Calculated properties

2H-barium nickelate / PBE+U / calculated smallest valence-to-conduction band separation at the same k-point 1.55 eV
Al₂CTe (I-42d) / HSE06 / calculated smallest valence-to-conduction band separation at the same k-point 1.37 eV / crystal density 4.34 g cm⁻³ / energy relative to competing phases 90 meV per atom
CsNb2HO5 (P41212), no spin / r2SCAN / calculated smallest valence-to-conduction band separation at the same k-point 2.86 eV
Ti4O2N3F3 (P1) / HSE06 / calculated smallest valence-to-conduction band separation at the same k-point 3.19 eV
Rb₂ScInF₆ (Fm-3m) / HSE06 / calculated smallest valence-to-conduction band separation at the same k-point 4.69 eV
Zr₂H₂O₃ (R-3m) / HSE06 / calculated smallest valence-to-conduction band separation at the same k-point 4.27 eV
NaInS₂ (R-3m) / HSE06 / calculated smallest valence-to-conduction band separation at the same k-point 3.02 eV
Ti(SCN)₂Cl₂ (P-1) / r2SCAN+rVV10 / calculated smallest valence-to-conduction band separation at the same k-point 1.17 eV